Hf2TeS6 (C2/m, monoclinic), Te-site Sb, under the most favorable growth conditions for the defect
functional: r2SCAN+rVV10 with HSE06 band edges
energy of formation for net charge -1 with the electron chemical potential at the VBM: 0.61 eV